r2SCAN predicts that Mg4Pt2Cu (R-3m) has a plasma frequency of 5.60 eV, a rms Fermi velocity of 7.68 ×10⁵ m/s, a resistivity times mean free path of 12.9 ×10⁻¹⁶ Ω m², a lowest plasma frequency of 4.71 eV, a highest plasma frequency of 6.00 eV and a resistivity times mean free path along best axis of 11.7 ×10⁻¹⁶ Ω m².

r2SCAN+rVV10 gives KYS2 (10-14) with a Ti3Al (10-10) overlayer (remark: this method failed a lab check: work of separation) a work of separation of 1.28 J/m².

r2SCAN+rVV10 gives C12H8Cl2N4Ni (P21/c) a magnetisation of 0.074 T.

r2SCAN+rVV10 predicts that NaSn2As3 (sodium tin arsenide) (Cmc21) has a density of 4.67 g/cm³, an energy above competing phases of 100 meV/atom and a cohesive energy of 3.05 eV/atom.

HSE06 predicts that PdV4Te8 (palladium vanadium telluride) (R-3m) has a calculated band gap of 0.00 eV.

r2SCAN + spin-orbit coupling gives conduction electrons in Ag2Sc2HfS6 (silver scandium hafnium sulfide) (P-31m) (remark: The undoped crystal's own electrons and holes change the coefficient by 10 μV/K or more up to 10¹⁸ per cm³ at 900 K, and the second set's often at heavier doping and lower temperature too. Those values hang on the gap, and on giving electrons and holes the same relaxation time. r2SCAN usually makes a gap too narrow. HSE06 gives these bands a gap of 1.82 eV) a Seebeck coefficient at 900 K (doping 1e+18 per cm³) of -671 μV/K, a Seebeck coefficient at 900 K (doping 1e+19 per cm³) of -509 μV/K, a Seebeck coefficient at 900 K (doping 1e+20 per cm³) of -314 μV/K and a Seebeck coefficient at 900 K (doping 1e+21 per cm³) of -138 μV/K.

HSE06 + spin-orbit coupling predicts that electrons in C7H5NO5Sr (P-1) (remark: The electrons are so heavy that they may hop rather than move in bands, which the calculation assumes) has a Seebeck coefficient at 300 K (doping 1e+18 per cm³) of -724 μV/K, a Seebeck coefficient at 300 K (doping 1e+19 per cm³) of -526 μV/K, a Seebeck coefficient at 300 K (doping 1e+20 per cm³) of -327 μV/K and a Seebeck coefficient at 300 K (doping 1e+21 per cm³) of -126 μV/K.

r2SCAN gives CoVWN4 (cobalt vanadium tungsten nitride) (Ima2) a density of 7.78 g/cm³, an energy above competing phases of 211 meV/atom, a cohesive energy of 5.60 eV/atom and a states at Fermi level of 0.29 per eV per atom.

r2SCAN gives the Ca-Ni-Sn compound Ca3Ni2Sn3 (C2/m) a shear modulus of 24.9 GPa, a Young's modulus of 64.0 GPa, a Poisson ratio of 0.29, a density of 5.23 g/cm³, a hydrostatic bulk modulus of 46.6 GPa and a universal anisotropy index of 0.93.

r2SCAN+rVV10 predicts that Ba2Ca2P2O (I4/mmm) has a rms displacement along one axis at 0 K (Ba) of 0.040 Å, a rms displacement along one axis at 0 K (Ca) of 0.051 Å, a rms displacement along one axis at 0 K (P) of 0.055 Å and a rms displacement along one axis at 0 K (O) of 0.060 Å.

OFR2 predicts that TaCo (Cmcm) has a formation energy of -0.24 eV per atom.

r2SCAN gives palladium a site moments (Pd) of 0.44 μB.

r2SCAN predicts that Ba2YReO6 (Fm-3m) has a permittivity at 633 nm (ε1) of 4.1 and a permittivity at 633 nm (ε2) of 0.05.

HSE06 predicts that a pair made of a gallium atom occupying a tin lattice site and a zinc atom occupying a tin lattice site (GaSn–ZnSn) in rutile stannic oxide (P42/mnm) (remark: the host may rearrange around Ga_Sn–Zn_Sn(0)) has a net spin moment (charge 0) of 1 μB.

PBEsol predicts that Cs2Te3 (cesium telluride) (Cmc21) has a shear modulus of 9 GPa and a Young's modulus of 22 GPa.

r2SCAN shifted to the HSE06 gap predicts that Zn2GeS4 (I-42m) has an onset of direct absorption at 1 per μm of 3.68 eV, a calculated onset above band gap of 0.06 eV, an onset of direct absorption at 10 per μm of 4.08 eV, a direct absorption at 589 nm of 0.00 per μm and an efficiency of an ideal solar cell 0.5 μm thick by direct absorption of 0.7 %.